Calculated properties

With r2SCAN+U, we obtain for ordered Na1.5Li0.5MnO3 (C2/m) a site-resolved magnetic moment (Mn) of 2.68 μ_B.